AgZnSb (C2/m, No. 12) by r2SCAN → distance to the convex hull 78 meV per atom, E_coh 2.28 eV per atom, density of states at the Fermi level 0.11 per eV per atom, γ_bare 0.75 mJ/(mol K²), calculated density 7.22 g/cc, formation energy with SOC 0.012 eV per atom
Y6C3Te2 (C2/m) by r2SCAN → distance to the convex hull 0.0 meV per atom, E_coh 5.65 eV per atom, density of states at the Fermi level 0.30 per eV per atom, γ_bare 7.7 mJ/(mol K²), calculated density 5.30 g/cc, formation energy with SOC -0.915 eV per atom
VFeCo2 (P4/mmm, No. 123) by r2SCAN → distance to the convex hull 147 meV per atom, E_coh 4.74 eV per atom, density of states at the Fermi level 0.75 per eV per atom, γ_bare 7.12 mJ/(mol K²), calculated density 8.28 g/cc
Sc6Cu7Zn16 (Fm-3m, No. 225) by r2SCAN → distance to the convex hull 0.0 meV per atom, E_coh 2.90 eV per atom, density of states at the Fermi level 0.37 per eV per atom, γ_bare 25.5 mJ/(mol K²), calculated density 6.73 g/cc
BaAu2ZnAl (I-4m2, No. 119) by r2SCAN → distance to the convex hull 28 meV per atom, E_coh 3.39 eV per atom, density of states at the Fermi level 0.47 per eV per atom, γ_bare 5.50 mJ/(mol K²), calculated density 8.98 g/cc, formation energy with SOC -0.620 eV per atom
BaAgAu4 (F-43m, No. 216) by r2SCAN → distance to the convex hull 82 meV per atom, E_coh 3.48 eV per atom, density of states at the Fermi level 0.47 per eV per atom, γ_bare 6.60 mJ/(mol K²), calculated density 13.22 g/cc, formation energy with SOC -0.387 eV per atom
MgPd6Au5 (Cmmm, No. 65) by r2SCAN → distance to the convex hull 20 meV per atom, E_coh 3.86 eV per atom, density of states at the Fermi level 0.28 per eV per atom, γ_bare 7.8 mJ/(mol K²), calculated density 14.1 g/cc, formation energy with SOC -0.246 eV per atom
YPd3S4 (Pm-3n, No. 223) by r2SCAN → distance to the convex hull 4 meV per atom, E_coh 4.58 eV per atom, density of states at the Fermi level 0.42 per eV per atom, γ_bare 8.00 mJ/(mol K²), calculated density 6.00 g/cc
Sr2Pd7ZnP3 (I-4m2, No. 119) by r2SCAN → distance to the convex hull 15 meV per atom, E_coh 4.19 eV per atom, density of states at the Fermi level 0.39 per eV per atom, γ_bare 11.8 mJ/(mol K²), calculated density 7.88 g/cc
BaIn3Al (I4mm, No. 107) by r2SCAN → distance to the convex hull 1 meV per atom, E_coh 3.02 eV per atom, density of states at the Fermi level 0.20 per eV per atom, γ_bare 2.30 mJ/(mol K²), calculated density 5.96 g/cc
C15 PrPt2 by r2SCAN (remark: 4f levels left out) → distance to the convex hull 0.0 meV per atom, density of states at the Fermi level 0.26 per eV per atom, γ_bare 1.83 mJ/(mol K²), calculated density 14.93 g/cc, formation energy with SOC -1.082 eV per atom
La3Cu3Ga2 (Cmcm, No. 63) by r2SCAN → distance to the convex hull 46 meV per atom, E_coh 4.03 eV per atom, density of states at the Fermi level 0.96 per eV per atom, γ_bare 18.08 mJ/(mol K²), calculated density 6.92 g/cc
Ag4BiF10 (I4/m, No. 87) by r2SCAN → distance to the convex hull 66 meV per atom, E_coh 3.09 eV per atom, density of states at the Fermi level 0.23 per eV per atom, γ_bare 8.0 mJ/(mol K²), calculated density 6.65 g/cc, formation energy with SOC -1.549 eV per atom
Hf6MnP2 (P-62m, No. 189) by r2SCAN → distance to the convex hull 91 meV per atom, E_coh 6.05 eV per atom, density of states at the Fermi level 0.51 per eV per atom, γ_bare 10.89 mJ/(mol K²), calculated density 12.04 g/cc, formation energy with SOC -0.700 eV per atom
Ca2Pt3Ga4Si (P-4m2, No. 115) by r2SCAN → distance to the convex hull 86 meV per atom, E_coh 4.52 eV per atom, density of states at the Fermi level 0.38 per eV per atom, γ_bare 9.0 mJ/(mol K²), calculated density 8.70 g/cc, formation energy with SOC -0.777 eV per atom
YZr4Co5 (P4/mmm, No. 123) by r2SCAN → distance to the convex hull 0.0 meV per atom, E_coh 5.33 eV per atom, density of states at the Fermi level 0.45 per eV per atom, γ_bare 10.6 mJ/(mol K²), calculated density 7.28 g/cc
La7Zn (Fm-3m, No. 225) by r2SCAN → distance to the convex hull 75 meV per atom, E_coh 3.64 eV per atom, density of states at the Fermi level 1.05 per eV per atom, γ_bare 19.76 mJ/(mol K²), calculated density 6.53 g/cc
RbIBr3 (Pmmn, No. 59) by r²SCAN+rVV10 → distance to the convex hull 61 meV per atom, E_coh 2.17 eV per atom, density of states at the Fermi level 0.10 per eV per atom, γ_bare 1.15 mJ/(mol K²), calculated density 4.12 g/cc, formation energy with SOC -0.821 eV per atom
SrIr4Si2 (P42/mnm, No. 136) by r2SCAN → distance to the convex hull 83 meV per atom, E_coh 6.30 eV per atom, density of states at the Fermi level 0.41 per eV per atom, γ_bare 6.79 mJ/(mol K²), calculated density 13.38 g/cc, formation energy with SOC -0.627 eV per atom
Zr10VBi5 (I422, No. 97) by r2SCAN → distance to the convex hull 0.0 meV per atom, E_coh 4.96 eV per atom, density of states at the Fermi level 0.60 per eV per atom, γ_bare 22.6 mJ/(mol K²), calculated density 9.06 g/cc, formation energy with SOC -0.369 eV per atom
SrCaRhGa (R3m, No. 160) by r²SCAN+rVV10 → distance to the convex hull 60 meV per atom, E_coh 3.75 eV per atom, density of states at the Fermi level 0.68 per eV per atom, γ_bare 6.36 mJ/(mol K²), calculated density 4.14 g/cc
FeCu5Al2 (P4/mmm) by r2SCAN → distance to the convex hull 63 meV per atom, E_coh 4.05 eV per atom, density of states at the Fermi level 0.34 per eV per atom, γ_bare 6.48 mJ/(mol K²), calculated density 7.29 g/cc
K2PaNpS4 (P2/m, No. 10) by r²SCAN+rVV10 → distance to the convex hull 33 meV per atom, E_coh 5.08 eV per atom, density of states at the Fermi level 0.22 per eV per atom, γ_bare 4.08 mJ/(mol K²), calculated density 5.32 g/cc, formation energy with SOC -1.811 eV per atom
DyRh2Ge2 (I4/mmm, No. 139) by r2SCAN → distance to the convex hull 0.0 meV per atom, density of states at the Fermi level 0.48 per eV per atom, γ_bare 5.65 mJ/(mol K²), calculated density 9.85 g/cc